Computed values

Formula	Symmetry	Functional	Result
Y$_2$O$_2$Te	I4/mmm	DFT-LDA	unit cell volume (Z = 2) 181.3 Å³; volume per atom 18.13 Å³
AuAs$_3$O$_8$	C2/m	r2SCAN meta-GGA	volume of the conventional unit cell 345.8 Å³; number of atoms in the cell 24
SrAu$_2$In$_2$	Pnma	r2SCAN meta-GGA	unit cell volume (Z = 4) 496.0 Å³; volume per atom 24.80 Å³
Na4IrO4	I4/m	PET-OMat-S (machine-learned potential)	unit cell volume (Z = 2) 251.1 Å³; volume per atom 13.95 Å³
Ba$_4$Mg$_2$BiAsSb$_2$	Pm	HSE06 hybrid DFT	volume of the conventional unit cell 370.8 Å³; number of atoms in the cell 10
FeSn$_8$	P$\bar{6}$2m	HSE06 hybrid DFT	volume of the conventional unit cell 222.3 Å³; number of atoms in the cell 9
KLiCoO$_2$	P2$_1$/c	r2SCAN meta-GGA	volume of the unit cell (Z = 4) 264.2 Å³
Mo2 Re1 Se8 W1	Pmm2	PBE+D3(BJ)	unit-cell volume (Z = 1) 235.9 Å³; volume per atom 19.66 Å³
Sc$_2$PSe	P4/mmm	r2SCAN meta-GGA	unit cell volume (Z = 1) 77.80 Å³
AcSi	Cmcm	r2SCAN meta-GGA	conventional cell volume 231.8 Å³; number of atoms in the cell 8
Th(TeO$_3$)$_2$	P2$_1$/c	r2SCAN meta-GGA	unit cell volume (Z = 4) 586.1 Å³
RbScSbH	P3m1	r2SCAN meta-GGA	unit cell volume (Z = 1) 125.5 Å³